Simulation summary

With r2SCAN+U, we obtain for CuF4Pb in I4/mcm a formation enthalpy of -2.23 eV per atom.